According to r2SCAN meta-GGA, K₂Ge(OH)₆ (R-3) has an electron mass (in the ab plane) of 0.45 m_e and an electron mass (along c) of 0.44 m_e.

According to r2SCAN meta-GGA, K₅TcO₄Cl₂ (Amm2) has an electron mass (along b) of 3.4 m_e, an electron mass (along c) of 4.0 m_e and an electron mass (along a) of 4.8 m_e.

At the r2SCAN+rVV10 level, Rb₂HoBiSe₄ (P2/m) shows an electron mass (along b) of 0.20 m_e, an electron mass (at 8° from a) of 0.42 m_e and an electron mass (at 8° from the normal to the ab plane) of 1.5 m_e.

At the r2SCAN+rVV10 level, Zn₂(O₂)F₄ (C2/m) shows an electron mass (along a) of 3.5 m_e and an electron mass (along b) of 7.9 m_e.

At the r2SCAN+rVV10 level, C₁₀H₁₅N₃O₂ (P2/c) shows an electron mass (at 8° from c) of 5.2 m_e and an electron mass (at 8° from the normal to the bc plane) of 16 m_e.

According to r2SCAN+rVV10, Pb(SeH)Br (C2/m) has an electron mass (at 4° from [10−1]) of 0.37 m_e, an electron mass (along b) of 0.42 m_e and an electron mass (at 19° from [101]) of 3.0 m_e.

According to r2SCAN meta-GGA, VS (vanadium monosulfide) (P6₃/mmc) has an electron mass (in the ab plane) of 6.8 m_e and an electron mass (along c) of 0.63 m_e.

According to r2SCAN+U+rVV10, Rb2TiBr5 (Pmmm) has an electron mass (along a) of 4.9 m_e and an electron mass (along b) of 18 m_e.

At the r2SCAN meta-GGA level, NaGdCu2F8 (I422) shows an electron mass (in the ab plane) of 5.8 m_e and an electron mass (along c) of 2.1 m_e.

According to r2SCAN+U, LiGaUCl₆ (P-31c) has an electron mass (in the ab plane) of 22 m_e and an electron mass (along c) of 37 m_e.

At the r2SCAN+U level, Co(SO4)2 (P1) shows an electron mass (at 10° from [111]) of 15 m_e and an electron mass (at 15° from [11−1]) of 27 m_e.

According to r2SCAN+U+rVV10, Rb₂CrI₅ (Cm) has an electron mass (at 3° from [10−1]) of 3.2 m_e, an electron mass (along b) of 4.3 m_e and an electron mass (at 17° from [101]) of 5.8 m_e.